Computed values

| Crystal | Space group | Theory | Net magnetic moment [μB per formula unit] |
|---|---|---|---|
| Mn2Ir | Pnma | r2SCAN | 0.00 |
| Sr3Sn2Se5 | P1 | r2SCAN+rVV10 | 0.00 |